Calculated properties

Crystal  Symmetry  Theory  Relative increase in electrical resistivity with temperature at room temperature [% per K]  Specific electrical resistance at 77 K [uOhm cm]  Electrical resistivity ρ at room temperature of a 8 nm wire oriented along the most favourable of the three axes [uOhm cm]  300 K current-weighted mean free path of conduction electrons [nm]  Drude relaxation time at room temperature [fs]  Wiedemann–Franz electronic thermal conductivity at room temperature [W/mK]
cubic Pd₃Bi₂S₂ (palladium bismuth sulfide)  I2₁3, no. 199  DFT (r2SCAN)  0.34  8.8  73  8.2  11  18
tetragonal CaIrGe₃ (calcium iridium germanide)  I4mm, no. 107  DFT (r2SCAN)  0.35  5.7  36  6.9  8.8  23
orthorhombic Zr₃Rh intermetallic  Cmcm, no. 63  DFT (r2SCAN)  0.35  16  74  2.4  6.0  8.7
cubic LiAg₂Ge (lithium silver germanide)  Fm-3m, no. 225  DFT (r2SCAN)  0.35  2.8  28  9.2  8.1  55
orthorhombic YNi₄Al intermetallic  Cmmm, no. 65  DFT (r2SCAN)  0.37  1.8  28  11  24  56
orthorhombic Y₃Ge₅  -  DFT (r2SCAN)  0.35  23  84  3.1  5.7  6.0
NaPt3B  P6/mmm  DFT (r2SCAN)  0.37  1.5  14  18  21  92
tetragonal TmZn₁₂ intermetallic  I4/mmm, no. 139  DFT (r2SCAN)  0.35  1.9  15  16  14  73
monoclinic Sr₂Rh₂Zn₃ intermetallic  C2/m, no. 12  DFT (r2SCAN)  0.35  5.1  30  7.5  13  28
marcasite-type NiAs₂  -  DFT (r2SCAN)  0.38  2.1  28  12  18  46
rhombohedral Sr₅Al₉ intermetallic  R-3m, no. 166  DFT (r2SCAN)  0.38  5.3  47  6.4  12  18
D019 WIr₃  P6₃/mmc, no. 194  PBEsol + SOC  0.36  2.9  25  6.2  12  36